First-principles data

Q: What does HSE06 give for MgRuAl (Pmmm)?
A: The unit cell volume (3 atoms) is 54.51 Å³.

Task: estimate the r²SCAN+rVV10 result for CuAu-ordered Ga0.5Al0.5As.
Answer: unit cell volume 90.48 Å³ and number of atoms in the cell 4

Task: estimate the PBEsol result for monoclinic Ti6WTaC8 (P2/m, monoclinic).
Answer: unit cell volume (Z = 1) 161.1 Å³

Task: estimate the r²SCAN+rVV10 result for NaBO2 (Cmc21).
Answer: unit cell volume 199.8 Å³ and number of atoms in the cell 16

Q: What does PBEsol give for monoclinic Mg2PdK2Cl8 (C2/m, monoclinic)?
A: The unit cell volume (26 atoms) is 630.6 Å³.

Task: estimate the optPBE-vdW result for monoclinic CdAlZn4Ti6 (C2/m, monoclinic) (remark: doubtful).
Answer: unit cell volume 390.8 Å³ and number of atoms in the cell 24

Task: estimate the SOGGA11 result for monoclinic Al2Au2SSe3 (C2, monoclinic) (remark: doubtful: it relaxed to a cell whose proportions differ from the given one's by over 8%).
Answer: unit cell volume 476.5 Å³ and number of formula units Z 2

Q: What does B3LYP give for rhombohedral TaNaO3 (R-3c, rhombohedral)?
A: The unit cell volume (hexagonal axes) is 361.8 Å³ and the number of atoms in the cell is 30.

Q: What does GFN1-xTB (tight binding) give for trigonal Al3GaIn2P6 (P31m, trigonal)?
A: The unit cell volume is 276.6 Å³, the number of formula units Z is 1 and the volume per atom is 23.05 Å³.

Q: What does rVV10 give for orthorhombic CoNb (Pmma, orthorhombic)?
A: The unit cell volume (Z = 2) is 57.75 Å³.

Task: estimate the r²SCAN+D4 result for triclinic Bi4O7 (P-1, triclinic).
Answer: unit cell volume 339.7 Å³ and number of atoms in the cell 22

Q: What does PBE give for Heusler InCu2Lu?
A: The unit cell volume (Z = 4) is 282.7 Å³.

Task: estimate the PBEsol result for triclinic AlCsSi7Te12 (P1, triclinic).
Answer: unit cell volume (21 atoms) 923.0 Å³

Task: estimate the PET-OMat-S (machine-learned potential) result for trigonal CoRh (P3m1, trigonal) (remark: not the ground state).
Answer: unit cell volume 50.83 Å³ and number of atoms in the cell 4

Q: What does MACE-MPA-0 (machine-learned potential) give for Al3N2As (P3m1)?
A: The unit cell volume (12 atoms) is 171.6 Å³.

Task: estimate the rigid-ion Morse (force field) result for delafossite AlCuO2 (R-3m, rhombohedral).
Answer: unit cell volume (hexagonal axes, Z = 3) 118.1 Å³ and volume per atom 9.840 Å³

Q: What does r²SCAN+rVV10 give for hexagonal SnRh2Sb2 (P6_3/mmc, hexagonal)?
A: The unit cell volume is 205.2 Å³, the number of atoms in the cell is 10 and the volume per atom is 20.52 Å³.

Task: estimate the r2SCAN result for tetragonal AlGa2Hf (I4/mmm, tetragonal).
Answer: unit cell volume 133.7 Å³, number of atoms in the cell 8 and volume per atom 16.71 Å³

Task: estimate the PBEsol result for trigonal FeCr5Se3Te3 (P3m1, trigonal).
Answer: unit cell volume 221.1 Å³, number of atoms in the cell 12 and volume per atom 18.43 Å³

Q: What does LDA give for TiNb4Mo5 (P4/mmm)?
A: The unit cell volume is 158.7 Å³, the number of atoms in the cell is 10 and the volume per atom is 15.87 Å³.

Q: What does SevenNet-l3i5 (machine-learned potential) give for triclinic Mg3Y2Si2 (P-1, triclinic)?
A: The unit cell volume (Z = 1) is 154.9 Å³ and the volume per atom is 22.13 Å³.

Task: estimate the PBEsol result for tetragonal TiHfSr2O6 (P4/mmm, tetragonal).
Answer: unit cell volume 128.4 Å³ and number of formula units Z 1

Q: What does r2SCAN give for AuCd-type IrMo?
A: The unit cell volume (4 atoms) is 58.92 Å³.

Q: What does r²SCAN+D3(BJ) give for CaAgTeCl (R-3m)?
A: The unit cell volume (hexagonal axes, Z = 6) is 626.6 Å³.